DFT results

compound  symmetry  functional  cell volume V (hexagonal axes, Z = 6) [Å³]
BiHgO2Cl  R-3m  r²SCAN+rVV10  609.3